Na3YBr6 (P21/c) was studied in r²SCAN+rVV10, where its root-mean-square displacement of Na along one axis at 298 K equals 0.204 Å, its root-mean-square displacement of Y along one axis at 298 K equals 0.131 Å and its root-mean-square displacement of Br along one axis at 298 K equals 0.169 Å.

AuGaSe2 (P42/m) was studied in r²SCAN+rVV10, where its root-mean-square displacement of Au along one axis at 298 K equals 0.161 Å, its root-mean-square displacement of Ga along one axis at 298 K equals 0.153 Å and its root-mean-square displacement of Se along one axis at 298 K equals 0.154 Å.

Within r²SCAN, C15b Ni4MgPr is found to have a root-mean-square displacement of Pr along one axis at 298 K of 0.078 Å, a root-mean-square displacement of Mg along one axis at 298 K of 0.099 Å and a root-mean-square displacement of Ni along one axis at 298 K of 0.081 Å.

orthorhombic KP4N7 (Pnma) was studied in r²SCAN, where its root-mean-square displacement of K along one axis at 298 K equals 0.123 Å, its root-mean-square displacement of P along one axis at 298 K equals 0.055 Å and its root-mean-square displacement of N along one axis at 298 K equals 0.075 Å.